Simulation summary

At the GGA-PBE level, rhombohedral Cd$_3$BiO$_8$ (R-3m) shows a conventional cell volume (hexagonal axes) of 648.7 Å³, a number of atoms in the cell of 36 and a volume per atom of 18.02 Å³.
At the DFT-LDA level, tetragonal WMoC (I-4m2) shows a unit cell volume (Z = 4) of 144.0 Å³.
At the r²SCAN level, orthorhombic TaNb$_2$W$_2$Mo (Cmmm) shows a cell volume of 200.7 Å³, a number of formula units Z of 2 and a volume per atom of 16.72 Å³.
According to r2SCAN+rVV10, CdOI2 (P21/c) has a volume of the unit cell of 1370 Å³ and a number of atoms in the cell of 48.
According to PET-OMAD-S (machine-learned potential), orthorhombic Ca$_2$PbO$_4$ (Pbam) has a unit cell volume of 191.6 Å³ and a number of formula units Z of 2.
According to r2SCAN+SOC, tetragonal Sr$_2$PtAuGa$_{12}$ (I4/mmm) has a unit-cell volume (32 atoms) of 629.9 Å³.
At the r2SCAN+rVV10 level, tetragonal Y$_2$HS$_2$ (P4/nmm) shows a unit cell volume (10 atoms) of 178.6 Å³.
According to HISS+SOC, orthorhombic TiS$_2$ (Pca2$_1$) has a unit cell volume (12 atoms) of 204.2 Å³ and a volume per atom of 17.02 Å³.
At the r²SCAN level, monoclinic MgVS$_2$ (C2/m) shows a unit cell volume of 134.8 Å³ and a number of atoms in the cell of 8.
At the SevenNet-l3i5 (machine-learned potential) level, orthorhombic TaMo$_5$ (Cmmm) shows a unit cell volume of 194.7 Å³ and a number of atoms in the cell of 12.
According to MACE-MPA-0 (machine-learned potential), hexagonal Ti$_3$Co$_{13}$ (P-6m2) has a unit cell volume (Z = 1) of 184.8 Å³.
At the CHGNet 0.3.0 (machine-learned potential) level, fluorite-type MgF$_2$ shows a unit cell volume of 125.1 Å³ and a number of formula units Z of 4.
At the PET-OMat-S (machine-learned potential) level, trigonal B$_6$PAs$_3$Sb$_2$ (P3m1) shows a unit cell volume of 180.7 Å³ and a number of atoms in the cell of 12.
At the rev-vdW-DF2 level, tetragonal PCl$_5$ (P4/nmm) shows a volume of the unit cell of 321.4 Å³, a number of atoms in the cell of 12 and a volume per atom of 26.78 Å³.
According to GGA-PBEsol, cubic LuFeZn$_4$ (F-43m) has a cell volume V of 349.8 Å³ and a number of formula units Z of 4.
At the r²SCAN level, LiYb2In3 (P-6m2) shows a unit cell volume (6 atoms) of 151.6 Å³.
At the DFT-LDA level, tetragonal MnFe$_2$Ni$_3$ (P4/mmm) shows a cell volume of 60.98 Å³ and a number of formula units Z of 1.
At the r²SCAN level, cubic BaLaTi$_2$O$_6$ (Fm-3m) shows a unit cell volume of 498.0 Å³ and a number of atoms in the cell of 40.
At the GGA-PBEsol level, orthorhombic Ra$_2$Be$_4$As$_3$P (Amm2) shows a unit-cell volume of 389.6 Å³ and a number of formula units Z of 2.
At the r²SCAN level, SiO2 (Cm) shows a cell volume V (Z = 24) of 1353 Å³.
At the r2SCAN+SOC level, HfZr3Nb2N6 (P-6m2) shows a unit-cell volume of 137.6 Å³ and a number of formula units Z of 1.
According to r2SCAN+D3(BJ), monoclinic BiSBr (P2$_1$/m) has a volume of the conventional unit cell (Z = 2) of 182.6 Å³.
According to r²SCAN, tetragonal ThIr$_2$Ge$_2$ (I4/mmm) has a unit cell volume (Z = 2) of 181.9 Å³.
At the r²SCAN level, monoclinic Ba$_3$In$_2$Bi$_4$ (C2/m) shows a conventional cell volume (Z = 2) of 705.6 Å³.
At the PET-MAD-S 1.6 (machine-learned potential) level, hexagonal Na$_2$NCl (P-6m2) shows a volume of the unit cell of 151.6 Å³ and a number of formula units Z of 2.
At the r2SCAN+rVV10 level, rhombohedral NaScS$_2$ (R-3m) shows a conventional cell volume (hexagonal axes) of 238.0 Å³, a number of formula units Z of 3 and a volume per atom of 19.83 Å³.
According to r²SCAN, orthorhombic MnCo$_2$Pt$_3$ (Cmmm) has a cell volume (Z = 2) of 166.4 Å³ and a volume per atom of 13.87 Å³.
At the r²SCAN level, GdIn3O6 (I212121) shows a cell volume (80 atoms) of 1102 Å³.
According to HSE, tetragonal Li$_2$InAlTe$_4$ (I-4) has a unit cell volume (16 atoms) of 504.8 Å³.
According to HSE, orthorhombic KBa$_2$BiO$_5$ (Immm) has a unit cell volume (18 atoms) of 336.1 Å³ and a volume per atom of 18.67 Å³.
At the GGA-PBE level, monoclinic TiTa$_5$Ru$_6$ (P2/m) shows a cell volume of 189.1 Å³ and a number of atoms in the cell of 12.
At the r2SCAN+rVV10 level, triclinic C$_{20}$H$_{26}$N$_4$O$_6$S$_2$ (P-1) shows a volume of the unit cell (58 atoms) of 551.6 Å³.